Computed values

Calculations on neutral interstitial Ac (Ac_i) in LiAcSbH (P3m1) (32-atom supercell, elemental reference states) with HSE (remark: doubtful: it includes the strain energy of another functional's geometry) yield a defect formation energy of 6.54 eV.